First-principles data

Compound  Space group  Functional  Result
NdB₆  Pm3̄m  MACE-MPA-0 (machine-learned potential)  unit-cell volume 71.86 Å³; number of formula units Z 1; volume per atom 10.27 Å³
Nb₄P₃N  C2/m  r²SCAN+rVV10  unit-cell volume (128 atoms) 1891 Å³
InCu₂SiS₄  I4̄2m  PBEsol  unit-cell volume 308.8 Å³; number of atoms in the cell 16; volume per atom 19.30 Å³
ZrPtGa  P-62c  r2SCAN  unit-cell volume 315.9 Å³; number of formula units Z 6
Hf₂Rh₂BiAs  P4̄m2  r2SCAN  unit-cell volume 120.2 Å³; number of atoms in the cell 6
MgCdSe₂  Aem2  PET-OMat-S (machine-learned potential)  unit-cell volume 907.7 Å³; number of formula units Z 8
InVO4  Cmcm  r²SCAN+rVV10  unit-cell volume (Z = 4) 320.2 Å³; volume per atom 13.34 Å³
Li₂SnP₆O₁₈  P1  r2SCAN  unit-cell volume (Z = 1) 357.8 Å³
Nb₃V₃As₂  R32  r2SCAN  unit-cell volume (hexagonal axes, 24 atoms) 360.3 Å³
HfSnS4  I-4  MACE-MPA-0 (machine-learned potential)  unit-cell volume (Z = 2) 385.9 Å³; volume per atom 32.16 Å³
rock-salt TiN  -  SCAN  unit-cell volume (8 atoms) 75.96 Å³
YSc₆InN₈  Cmmm  PBE  unit-cell volume (Z = 2) 388.7 Å³
NbZn₂Al  P4/mmm  HSE06  unit-cell volume 60.80 Å³; number of formula units Z 1; volume per atom 15.20 Å³
Mg₂AgAlS₄  I4̄2m  HSE06  unit-cell volume (Z = 2) 352.9 Å³
SrCaCuSF₃  P4/nmm  r2SCAN  unit-cell volume 216.7 Å³; number of formula units Z 2
Ti2FePdSb2  I-42d  r2SCAN  unit-cell volume (24 atoms) 437.0 Å³; volume per atom 18.21 Å³